DFT results

CoAl [Cm] by SevenNet-0 (machine-learned potential) => volume of the unit cell (12 atoms) 146.2 Å³
MgCoO2 [No. 33] by r2SCAN+U => volume of the unit cell (Z = 4) 190.6 Å³, volume per atom 11.91 Å³
V20FeSi4C7 [No. 35] by r2SCAN => volume of the unit cell 698.2 Å³, number of atoms in the cell 64
InBP2 [No. 156] by r2SCAN => volume of the unit cell (4 atoms) 72.68 Å³
Zr7Rh3 [No. 186] by r2SCAN => volume of the unit cell (20 atoms) 417.2 Å³
HfZr2TaSi4 [No. 25] by PET-OMat-S (machine-learned potential) => volume of the unit cell 140.3 Å³, number of formula units Z 1, volume per atom 17.54 Å³
LaFeAsO [No. 129] by r2SCAN => volume of the unit cell (8 atoms) 146.4 Å³, volume per atom 18.30 Å³
Ca2ZnGe2O7 [P-421m] by r2SCAN => volume of the unit cell 326.6 Å³, number of formula units Z 2
Na2Y14RhO14I14Br5 [No. 2] by r2SCAN => volume of the unit cell (50 atoms) 1302 Å³
Cr2MnIr9 [No. 2] by r2SCAN => volume of the unit cell (Z = 1) 166.9 Å³
Ca3BiP [No. 11] by r2SCAN+rVV10 => volume of the unit cell (10 atoms) 315.5 Å³
LiHfNO [Pmmn] by r2SCAN => volume of the unit cell 84.61 Å³, number of formula units Z 2
ZrO(O2) [No. 11] by r2SCAN => volume of the unit cell (Z = 2) 94.80 Å³, volume per atom 11.85 Å³
SrZnOTe [Cmc21] by r2SCAN => volume of the unit cell (16 atoms) 379.7 Å³
GeSi3 [No. 42] by PET-OMat-S (machine-learned potential) => volume of the unit cell 357.1 Å³, number of formula units Z 4
K4HfZrF12 [No. 5] by PBEsol => volume of the unit cell 512.6 Å³, number of atoms in the cell 36, volume per atom 14.24 Å³